Within r2SCAN+rVV10 with HSE06 band edges, a N-for-S substitution in Cd$_{3}$TeS$_{2}$ in Fdd2 (8a position with (x, y, z) = (0, 0, 0.64)) (remark: further charges may be stable) is found to have a (−/0) CTL above the VBM of 0.34 eV and a (−/0) CTL below the CBM of 1.33 eV.

strontium zincate in R$\bar{3}$m was studied in r²SCAN, where its ∂E$_{g}$/∂p equals 29.6 meV/GPa, its calculated dE_g/d ln V equals -1.77 eV, its calculated dE_g^dir/d ln V equals -2.05 eV and its bulk modulus equals 59.7 GPa.

MgFe$_{6}$As$_{4}$ in P$\bar{6}$m2 was studied in r²SCAN, where its Mg magnetic moment equals -0.03 Bohr magnetons.

Au$_{4}$SbPBi$_{2}$ in I$\bar{4}$ was studied in MACE-MPA-0 (machine-learned potential) (remark: without LO-TO splitting), where its highest Γ-point phonon frequency equals 381 cm^-1.

LaEr$_{2}$NC$_{2}$ in P$\bar{3}$m1 was studied in r²SCAN, where its electronic density of states near the Fermi level (within about 0.2 eV) equals 0.683 states/eV per atom, its spin polarization P close to the Fermi level equals -55.35 % and its largest on-site spin moment equals 3.018 Bohr magnetons.

Within r2SCANh, monoclinic PbN3Br in P21/m, No. 11 (at the lattice parameters of PbN3Cl) is found to have an E$_{onset}$ (α = 10 μm⁻¹) of 3.918 eV, a reflectance R at λ = 589 nm of 18.44 %, a 589 nm refractive index of 2.505, an imaginary part of the refractive index at 589 nm of 0.000, a 193 nm refractive index of 2.181 and an imaginary part of the refractive index at 193 nm of 1.854.

Sr2Ag2USe5 in C2/m was studied in r2SCAN+rVV10 shifted to the HSE06 gap, where its zero-frequency electronic refractive index equals 2.54, its electronic contribution to the dielectric constant equals 6.43, its 589 nm refractive index equals 2.95, its birefringence Δn at long wavelengths equals 0.088, its birefringence value (Δn) at λ = 589 nm equals 0.536 and its energy at which direct absorption first reaches 1 per micrometre equals 2.09 eV.

Within r2SCAN+rVV10 with HSE06 band edges, t-ZrO$_{2}$(001)/tetragonal SnO$_{2}$(100) is found to have a valence-band offset (ZrO$_{2}$ minus SnO$_{2}$) of -0.247 eV and a conduction-band offset (ZrO$_{2}$ minus SnO$_{2}$) of 2.59 eV.

Within HSE06 with spin–orbit coupling, n-type carriers in Cu$_{2}$SiSe$_{3}$ in Cmc2$_{1}$ is found to have a S (600 K, doping 1e+18 cm⁻³) of -576 μV/K, a S (600 K, doping 1e+19 cm⁻³) of -383 μV/K, a S (600 K, doping 1e+20 cm⁻³) of -212 μV/K and a S (600 K, doping 1e+21 cm⁻³) of -77 μV/K.

Mg3Ni2RhIn3 in P-62m was studied in r²SCAN, where its interband part of Im ε(ω) at a photon energy of 0.5 eV equals 74, its interband part of Im ε(ω) at a photon energy of 0.75 eV equals 55, its interband part of Im ε(ω) at a photon energy of 1 eV equals 26, its interband part of Im ε(ω) at a photon energy of 1.25 eV equals 25, its interband part of Im ε(ω) at a photon energy of 1.5 eV equals 20 and its interband part of Im ε(ω) at a photon energy of 2 eV equals 14.

BaSr$_{2}$As$_{2}$ in P$\bar{3}$m1 was studied in HSE06 (remark: doubtful: two programs disagree under PBEsol), where its calculated energy band gap equals 2.09 eV.

GaSe on PtSe2 was studied in r2SCAN+rVV10, where its adhesion energy equals 13.18 meV/Å^2, its interfacial distance equals 3.532 Å and its interface dipole Δ equals -0.11 eV.

Within r2SCAN+U, FrFe(CO3)2 in R-3 is found to have a magnitude of the Fe spin magnetic moment with spin-orbit coupling of 4.05 Bohr magnetons.

Within r2SCAN+U, Cr$_{3}$Ti$_{3}$Nb$_{2}$O$_{16}$ in P1 is found to have a number of electrons in occupied 2p states per O atom of 4.9 and an oxygen 2p band centre (filled states only, valence band top at zero) of -3.37 eV.

Within MS2, Ca$_{4}$AsSbO in I4mm (remark: doubtful: it includes the strain energy of another functional's geometry) is found to have a heat of formation of -1.74 eV per atom.

BaGa$_{3}$Cr$_{9}$O$_{19}$ in P6$_{3}$mc was studied in r2SCAN+U shifted to the HSE06 gap, where its zero-frequency electronic refractive index equals 2.10, its electronic contribution to the dielectric constant equals 4.43, its 589 nm refractive index equals 2.16, its birefringence Δn at long wavelengths equals 0.044, its birefringence value (Δn) at λ = 589 nm equals 0.047 and its Abbe coefficient equals 29.